Computed values

Crystal, Space group, Functional, Magnetic moment [μB per atom]
Na4WO5, I4, DFT (r2SCAN), 0.00
Sc2PbC (scandium lead carbide), #194, DFT (r2SCAN), 0.00
CsNaHfF6 (cesium sodium hafnium fluoride), #216, r2SCAN+rVV10, 0.00
MnP-type FeS, #62, DFT (r2SCAN), 0.00